First-principles data

Crystal  Space group  Case  Theory  Remark  Result
Nb4PdIn  No. 65  -  vdW-DF-cx  -  density of states within about 0.4 eV of the Fermi level 0.749 states/eV per atom
Ti4Ir3  No. 2  neutral missing Ir atom (v_Ir) (site 2 of 3), 28-atom cell  DFT-HSE06  -  density of states within about 0.4 eV of the Fermi level 0.472 states/eV per atom
MgNiP  No. 194  -  rev-vdW-DF2  -  density of states within about 0.4 eV of the Fermi level 0.463 states/eV per atom
Y2AgNi3Ge4  C222  Hf substituting for Y, 1 in 6  DFT-HSE06  -  density of states within about 0.4 eV of the Fermi level 0.311 states/eV per atom
Y4C5  No. 55  Hf-for-Y substitution (Hf_Y) (5-fold site), 1 in 16  r²SCAN+SOC  doubtful: the cells may differ in a second way, such as a distortion that only some of them made, so their differences needn't come from the stated change  density of states within about 0.4 eV of the Fermi level 0.288 states/eV per atom
Ta5W2CN6  P3m1  Nb substituting for Ta (site 3 of 5), 6.67% Nb  r²SCAN+SOC  -  density of states within about 0.4 eV of the Fermi level 0.288 states/eV per atom
YTe2  No. 129  -  DFT-HSE06  doubtful  density of states within about 0.4 eV of the Fermi level 0.140 states/eV per atom
La2Pt3Al4Sn  No. 115  Pb-for-Sn substitution (Pb_Sn), 1 in 4  DFT-PBEsol  -  density of states within about 0.4 eV of the Fermi level 0.597 states/eV per atom
cubic perovskite SrFeO3  Pm-3m  Sc substituting for Fe, 1 in 7  DFT-HSE06  -  density of states within about 0.4 eV of the Fermi level 0.069 states/eV per atom; spin polarisation near the Fermi level 60.03 %; net spin moment of the cell 23 μB; largest spin moment on one atom 3.403 μB
Hf2ZrTiIr8Zn4  No. 44  -  DFT (LDA)  -  density of states within about 0.4 eV of the Fermi level 0.374 states/eV per atom
LaRhIn2  No. 63  -  SCAN+rVV10  -  density of states within about 0.4 eV of the Fermi level 0.424 states/eV per atom
CaCuSb  No. 129  -  OFR2  -  density of states within about 0.4 eV of the Fermi level 0.144 states/eV per atom
TaMoS3Se  No. 164  neutral Ta antisite on the Mo site (Ta_Mo), 36-atom cell  rVV10  -  density of states within about 0.4 eV of the Fermi level 0.444 states/eV per atom
LaCu2Au  No. 63  -  DFT-HSE06  -  density of states within about 0.4 eV of the Fermi level 0.433 states/eV per atom; highest zone-centre vibration of the computed cell 167.1 cm⁻¹; energy of mixing from LaAu3 and LaCu3 in the P63/mmc structure -44.18 meV/atom
NiTe  No. 160  P-for-Te substitution (P_Te), 1 in 15  mBEEF  -  density of states within about 0.4 eV of the Fermi level 0.499 states/eV per atom
In2AsP  P4/nmm  2 + 2 superlattice  HSE12  -  density of states within about 0.4 eV of the Fermi level 0.380 states/eV per atom